## EuAl3(BO3)4 (space group C2)
r2SCAN meta-GGA results
magnetic moment per atom: 0.30 μ_B/atom

## monoclinic C₁₈H₁₆N₂PtS₂ (space group No. 9)
r²SCAN+rVV10 shifted to the HSE06 gap results
refractive index at 589 nm at 9° to the c axis: 1.75
real part of the refractive index for E ∥ b at 589 nm: 2.27
refractive index at 589 nm nearly normal to the bc plane: 2.38

## orthorhombic Bi₂La₃Te (space group No. 71)
r2SCAN meta-GGA results
reflectivity difference ΔR between polarisations at λ = 555 nm: 1 points

## Ba2Ca2BiSbS (space group I4mm)
r²SCAN+rVV10 results
volume: 35.4 A^3/atom

## cubic AlFe₁₀B₃(111) slab (space group No. 225)
r2SCAN meta-GGA results
E_vac − E_F: 4.06 eV

## monoclinic C₁₀H₈Cl₂HgN₂S₂ (space group No. 15)
r²SCAN+rVV10 results
energy above the hull (EAH): 288 meV/atom
cohesive energy (E_coh): 4.67 eV atom⁻¹
density ρ: 2.40 g/cc
SOC-corrected formation energy: -0.070 eV atom⁻¹

## KCl5 (space group Cm), (010) surface
r²SCAN+rVV10 results
surface energy γ: 0.14 J/m²

## orthorhombic VCs₂S₃ (space group No. 63)
r²SCAN+rVV10 results
volume: 29.9 A^3/atom

## rhombohedral As₂Se₃ (diarsenic triselenide) (space group No. 166)
r²SCAN+rVV10 and r²SCAN results
electron Fröhlich parameter α_e: 0.406
binding energy of the electron polaron: 7.7 meV
electron polaron effective mass: 0.15 mₑ
average ħω_LO: 20 meV

## FeF3 (space group Pm-3m)
r²SCAN+U and HSE06 results
total (electronic + ionic) dielectric constant: 8.0

## ZnO(101̄0)–Ni₃Si interface
r2SCAN meta-GGA results
interfacial energy γ: 1.09 J/m²

## triclinic C₃₀H₄₆ (space group No. 2)
r²SCAN+rVV10 results
⟨V_Bader⟩(C): 8.3 Å3
⟨V_Bader⟩(H): 6.8 Å3

## triclinic FeC₃O₃Se (space group No. 2)
r²SCAN+rVV10 results
energy above the hull (EAH): 285 meV/atom
cohesive energy (E_coh): 5.56 eV atom⁻¹
density ρ: 2.77 g/cc

## tetragonal Zn₂AgPd (space group No. 123)
r2SCAN meta-GGA results
avg. Bader charge (Pd): -0.54 e
avg. Bader charge (Ag): -0.26 e
avg. Bader charge (Zn): 0.40 e

## tetragonal Sn₂VNb₅ (space group No. 115)
r2SCAN meta-GGA results
density ρ: 8.56 g/cc

## Cs2KVF6 (space group R-3m), (11-20) surface, ending in 2 F over Cs2KVF2
r²SCAN+U results
theoretical surface electronic gap: 1.32 eV

## BaSe2S (space group Cc)
PET-MAD-S 1.6+D3(BJ) (machine-learned potential) results
remark: doubtful: it relaxed to a cell whose proportions differ from the given one's by over 8%
lowest ω_opt(Γ) (< 0 if imaginary): 31.71 1/cm

## Y3Mg (space group P4/mmm)
r2SCAN meta-GGA results
L* (CIELAB colour): 77
CIELAB a* (+ red, − green): 1
b*: 0.00
C*_ab: 1

## cubic WPbBa₂O₆(111) slab (space group No. 225)
r2SCAN meta-GGA results
surface energy γ: 0.34 J/m²

## rhombohedral NpLa₃Rb₃O₈ (space group No. 166)
r2SCAN meta-GGA results
volume magnetization μ_0M: 0.11 T

## tetragonal GaRh₂B₂ (space group No. 139)
r2SCAN meta-GGA results
theoretical energy band gap: 0.00 eV

## cubic AlAuPdTi (space group No. 216), gold-197 Mössbauer spectra
r2SCAN meta-GGA results
electric quadrupole splitting at the gold nucleus: 0.00 mm/s

## orthorhombic SnPt₂Ca₂ (space group No. 71)
HSE12 results
lowest ω_opt(Γ) (< 0 if imaginary): 81.07 1/cm

## monoclinic Ga₂Zn₃Te₆ (space group No. 5)
r²SCAN+rVV10 results
elastic modulus c44: 33.3 GPa
elastic modulus c55: 21.3 GPa
elastic modulus c66: 30.2 GPa
elastic modulus c15: 7.0 GPa
elastic modulus c25: 2.6 GPa
elastic modulus c35: -9.2 GPa

## TmTl(100) (Pm3̄m) deposited on LiCl(100) (Fm3̄m), coincidence cell 2
r²SCAN+rVV10 results
remark: this method failed a lab check: work of separation
work of separation W_sep: 0.901 J/m²

## cubic PdRhCr₄ (space group No. 216)
r2SCAN meta-GGA results
shear modulus μ: 65.8 GPa
Young modulus: 166 GPa
Poisson ratio: 0.27
density ρ: 8.48 g/cc
hydrostatic bulk modulus: 118 GPa
A_U: 0.02

## tetragonal Al₅Pd (space group No. 140)
r2SCAN meta-GGA results
spectral reflectance R(λ) at 450 nm: 68 %
spectral reflectance R(λ) at 550 nm: 67 %
spectral reflectance R(λ) at 633 nm: 64 %
spectral reflectance R(λ) at 650 nm: 65 %

## tetragonal SmTbP₂O₈ (space group No. 119)
r2SCAN meta-GGA results
remark: 4f levels left out
energy above the hull (EAH): 2 meV/atom
density ρ: 5.59 g/cc

## Li2SO4·H2O (space group P21)
GGA-PBEsol results
E_form: -1.72 eV atom⁻¹
measured: formation enthalpy = -1.7961 eV/atom (298 K)

## Ti2MoSi (space group P4/mmm)
r2SCAN meta-GGA results
electric field gradient V_zz at Ti: -5.36 ×10²¹ V/m²
asymmetry parameter η of the Ti EFG tensor: 0.18
abs(C_Q) for Ti: 32.0 MHz
position of the highest-frequency peak in the titanium NQR spectrum: 6.84 MHz
electric field gradient V_zz at Mo: -4.89 ×10²¹ V/m²
asymmetry parameter η of the Mo EFG tensor: 0.00

## tetragonal AlV₂Ta (space group No. 123)
r2SCAN meta-GGA results
remark: metallic, and in good metals electrons carry most of the heat
Pugh's ductility index (B/G): 1.54
longitudinal sound velocity v_L: 5.71 km s⁻¹
transverse sound velocity: 3.37 km s⁻¹
mean sound velocity v_m: 3.73 km s⁻¹
θ_Debye: 446 K
glass limit of κ_lat: 1.1 W m-1 K-1

## rocksalt europium sulphide
r²SCAN+rVV10 results
avg. Bader charge (Eu): 1.47 e
avg. Bader charge (S): -1.47 e